formula; method; remark; index of refraction (n) for 1550 nm light
a-Ge36S36Te28; r²SCAN with HSE06's shift; a learned potential made the glass; 2.954
a-Te89Ag11; r²SCAN with HSE06's shift; a learned potential made the glass; 5.546